DFT results

ThCs2F6 [No. 71] by r²SCAN -> Cs rms displacement from equilibrium along a, ⟨u_a²⟩^(1/2), at 298 K 0.139 Å, √⟨u_b²⟩ of Cs at 298 K 0.131 Å, square root of the c-axis mean-square displacement (MSD) of Cs at 298 K 0.146 Å, Th rms displacement from equilibrium along a, ⟨u_a²⟩^(1/2), at 298 K 0.087 Å, √⟨u_b²⟩ of Th at 298 K 0.104 Å, square root of the c-axis mean-square displacement (MSD) of Th at 298 K 0.108 Å
MoTiCu6Se8 [No. 111] by r²SCAN -> square root of the c-axis mean-square displacement (MSD) of Cu at 298 K 0.118 Å, root-mean-square displacement of copper perpendicular to the c axis at 298 K 0.118 Å, square root of the c-axis mean-square displacement (MSD) of Ti at 298 K 0.085 Å, root-mean-square displacement of titanium perpendicular to the c axis at 298 K 0.087 Å, square root of the c-axis mean-square displacement (MSD) of Mo at 298 K 0.082 Å, root-mean-square displacement of molybdenum perpendicular to the c axis at 298 K 0.082 Å
Cu3Sn [P63/mmc] by r²SCAN -> square root of the c-axis mean-square displacement (MSD) of Cu at 298 K 0.090 Å, root-mean-square displacement of copper perpendicular to the c axis at 298 K 0.113 Å, square root of the c-axis mean-square displacement (MSD) of Sn at 298 K 0.089 Å, root-mean-square displacement of tin perpendicular to the c axis at 298 K 0.085 Å
CaMn2P2 [P-3m1] by r²SCAN -> square root of the c-axis mean-square displacement (MSD) of Ca at 298 K 0.086 Å, root-mean-square displacement of calcium perpendicular to the c axis at 298 K 0.090 Å, square root of the c-axis mean-square displacement (MSD) of Mn at 298 K 0.082 Å, root-mean-square displacement of manganese perpendicular to the c axis at 298 K 0.088 Å, square root of the c-axis mean-square displacement (MSD) of P at 298 K 0.081 Å, root-mean-square displacement of phosphorus perpendicular to the c axis at 298 K 0.083 Å